First-principles data

formula  space group  functional  result
Ta₄AuAlC₂  P-6m2  r2SCAN  unscreened free-carrier plasma energy ħω_p 3.82 eV; minimum principal-axis bare plasma energy ħω_p,min 2.23 eV; lowest plasmon frequency 19.66 eV; plasmonic quality factor −ε1/ε2 at 633 nm 0.02; total solar absorptance of an opaque surface 44 %; luminous transmittance of a 10 nm thick film 25 %
MgRuSb  P4/nmm  r2SCAN  unscreened free-carrier plasma energy ħω_p 3.68 eV; minimum principal-axis bare plasma energy ħω_p,min 2.47 eV; lowest plasmon frequency 0.86 eV; photon-energy span of the clear window above the plasmon 0.00 eV; total solar absorptance of an opaque surface 57 %; luminous transmittance of a 10 nm thick film 36 %